Q: What does DFT (r2SCAN) give for BaCuInF7 in C2/c?
A: The bulk modulus is 53 GPa.

Task: estimate the mBEEF result for Te2SeSO8 in Cm (-0.8% axial strain in the [100] direction).
Answer: computed band gap 3.35 eV

Task: estimate the r2SCAN+rVV10 with HSE06 band edges result for the ZrO2 (100) (P42/nmc)/LaAlO3 (110) (Pm-3m) interface.
Answer: valence offset (film less substrate) 0.38 eV and conduction offset (film less substrate) 1.20 eV

Task: estimate the DFT (PBEsol) result for Pt2B in P4/mmm.
Answer: bulk modulus 281 GPa

Task: estimate the r2SCAN with independent particles and HSE06's gap result for cuprous phosphate in P-3m1.
Answer: spread of the onset of absorption between polarisations 0.22 eV, electronic permittivity by independent particles 4.47, limiting solar efficiency of a film 500 nm thick 10.3 % and absorption coefficient at 589 nm 0.00 per μm

Q: What does r2SCAN+rVV10 give for LaSb2Se in P4/nmm?
A: The shear modulus is 27 GPa and the Young's modulus is 70 GPa.

Q: What does DFT (r2SCAN) give for Nb2Ru3Ir3 in Pmmm?
A: The states at the Fermi level per eV per atom of its element (Nb 4d) is 0.38, the states at the Fermi level per eV per atom of its element (Ru 4d) is 1.05 and the states at the Fermi level per eV per atom of its element (Ir 5d) is 0.60.

Q: What does vdW-DF3-opt2 give for gamma-titanium monoaluminide?
A: The spin moment of Ti is 0.00 μB.

Q: What does hybrid DFT (HSE06) give for Na3Sr2TaS6 in C2/m?
A: The computed band gap is 2.53 eV.

Q: What does DFT (r2SCAN) give for BaMgPt2Ga in I-4m2?
A: The elastic constant (C11) is 110 GPa, the elastic constant (C12) is 54.4 GPa, the elastic constant (C13) is 71.4 GPa, the elastic constant (C33) is 115 GPa, the elastic constant (C44) is 30.7 GPa and the elastic constant (C66) is 19.7 GPa.

Q: What does r2SCAN+U give for NiPtSbO6 in P42nm?
A: The states at the Fermi level per eV per atom of its element (Ni 3d) is 0.16, the states at the Fermi level per eV per atom of its element (Pt 5d) is 0.57, the states at the Fermi level per eV per atom of its element (Sb 5s) is 0.001, the states at the Fermi level per eV per atom of its element (Sb 5p) is 0.011 and the states at the Fermi level per eV per atom of its element (O 2p) is 0.18.

Q: What does hybrid DFT (HSE06) give for the (Lu(Hf)–Ca(Hf)) defect complex in m-hafnium(IV) oxide (remark: the host may rearrange around Ca_Hf–Lu_Hf(+2); another spin is within 0.1 eV)?
A: The net spin moment (charge +2) is 1 μB.

Task: estimate the DFT (r2SCAN) result for silver(I) tellurate in Pbam.
Answer: interband ε2 (3 eV) 1.4 and interband ε2 (5 eV) 2.4

Task: estimate the r2SCAN+rVV10 result for YPSe2S2 in P-1 (absolute temperature 300 K).
Answer: frequency below which heat is carried in 100 nm grains (50%) 36 cm-1 and frequency below which heat is carried in 100 nm grains (90%) 122 cm-1

Q: What does DFT (r2SCAN) give for potassium pentafluoroantimonate in P21/c?
A: The nearest neighbours (Sb–F) is 1.97 Å and the nearest neighbours (K–F) is 2.58 Å.

Q: What does r2SCAN+rVV10 give for Ba2La2Sb2O in I4/mmm?
A: The magnetic moment is 0.07 μB per atom.